DFT results

crystal; method; remark; conduction band step from CdSe to CuAlTe2 [eV]
chalcopyrite CuAlTe2 (110) grown on cubic CdSe (110); r²SCAN+rVV10 with dielectric-dependent hybrid r²SCAN band edges; this method missed its lab check; 1.62